First-principles data

rhombohedral Zn7S4Te3 [R3m] by Stillinger-Weber (force field) => unit cell volume (hexagonal axes) 987.4 Å³, number of atoms in the cell 42, volume per atom 23.51 Å³
tetragonal Ti8NiCu3 intermetallic [P4/mmm] by r²SCAN => unit-cell volume (Z = 1) 180.4 Å³
As2S2Se [Pnnm] by PET-OMat-S (machine-learned potential) => volume of the unit cell 244.7 Å³, number of atoms in the cell 10
hexagonal lanthanum platinum phosphide LaPtP [P63/mmc] by r²SCAN => unit cell volume (6 atoms) 127.4 Å³
Na5O2Cl [Cmmm] by r²SCAN+rVV10 => conventional cell volume (Z = 2) 283.5 Å³
rhombohedral H3SeBr [R3m] by r²SCAN+D3(BJ) (remark: doubtful: it relaxed to a cell whose proportions differ from the given one's by over 8%) => conventional cell volume (hexagonal axes, Z = 3) 240.7 Å³
orthorhombic VNbAsP [Imm2] by PET-OMAD-S (machine-learned potential) => unit cell volume (8 atoms) 120.7 Å³
orthorhombic LiGe2P3 [Imm2] by HSE => volume of the unit cell (12 atoms) 243.4 Å³
CoAgAl2 [Fm-3m] by r²SCAN => unit cell volume 217.2 Å³, number of atoms in the cell 16
tetragonal Sc2MnFeAu8 intermetallic [I4/mmm] by r²SCAN => volume of the conventional unit cell 418.5 Å³, number of formula units Z 2
AlB3Sb4 [Cm] by PET-OMat-S (machine-learned potential) => cell volume V 338.1 Å³, number of formula units Z 2, volume per atom 21.13 Å³
monoclinic indium tantalum oxide InTaO4 [C2/m] by r²SCAN => cell volume (24 atoms) 341.7 Å³
orthorhombic lutetium nickel oxide Lu2NiO4 [Fmmm] by HSE => unit cell volume (Z = 4) 323.7 Å³
trigonal Au5Cu3Sn8 intermetallic [P-3m1] by PET-OMat-S (machine-learned potential) => cell volume 354.9 Å³, number of atoms in the cell 16
monoclinic TeSe2 [P21/c] by r²SCAN+rVV10 => cell volume (Z = 4) 359.9 Å³
tetragonal rhenium ruthenium aluminum silicide Re8RuAl2Si3 [P4mm] by r²SCAN => unit cell volume (14 atoms) 190.1 Å³